Computed values

At the r2SCAN level, Ag2CdGeS3Te in Pc shows a relative energy vs. Cm ordering of -0.109 meV/atom.